- YMnAsTe (Pmmn, orthorhombic): r2SCAN+rVV10 E_form -1.16 eV atom⁻¹